Task: estimate the r2SCAN result for Rh8PdPt2 in C2/m, no. 12.
Answer: field gradient Vzz (Pd) -0.36 ×10²¹ V/m², quadrupole coupling size (Pd) 5.79 MHz and highest NQR line (Pd) 1.56 MHz

Task: estimate the r2SCAN+rVV10 result for C7H5NO4 in P-1, no. 2.
Answer: field gradient Vzz (N) -2.31 ×10²¹ V/m², field gradient's asymmetry (N) 0.14, quadrupole coupling size (N) 1.14 MHz and highest NQR line (N) 0.897 MHz